| crystal | space group | functional | remark | result |
|---|---|---|---|---|
| Pt2CuGa | P4/mmm | WC | - | unit cell volume 55.99 Å³; number of formula units Z 1; volume per atom 14.00 Å³ |
| SrCaCu2 | Amm2 | DFT (r2SCAN) | - | cell volume V 207.8 Å³; number of formula units Z 2 |
| Ta2W3IrAl2 | P4mm | MACE-MPA-0 (machine-learned potential) | - | conventional cell volume (8 atoms) 126.1 Å³ |
| Fe5Si | P-62m | BLYP | doubtful | volume of the unit cell 72.67 Å³; number of formula units Z 1; volume per atom 12.11 Å³ |
| In2Al2PSb2As | C2 | PET-OMAD-S (machine-learned potential) | - | unit cell volume (16 atoms) 440.7 Å³ |
| ScAlN2 | I41/amd | SevenNet-0 (machine-learned potential) | - | cell volume 162.4 Å³; number of formula units Z 4 |
| CsSr2PuO5 | Immm | DFT (r2SCAN) | - | unit-cell volume 327.4 Å³; number of formula units Z 2; volume per atom 18.19 Å³ |
| TiNb7N8 | Pmmm | DFT-PBEsol | - | cell volume V 165.6 Å³; number of formula units Z 1; volume per atom 10.35 Å³ |